First-principles data

Within r2SCAN, La3Ni4Al4 [I-43m] is found to have an abs. cross section per particle volume (small sphere in water, 400–700 nm) of 15 μm²/μm³ and an abs. cross section per particle volume (small sphere in water, 700–1350 nm) of 4.3 μm²/μm³.
Within r2SCAN, Ca2LaAu3 intermetallic [Cmmm] is found to have a NN Ca–Au separation of 3.14 angstrom and a NN La–Au separation of 3.17 angstrom.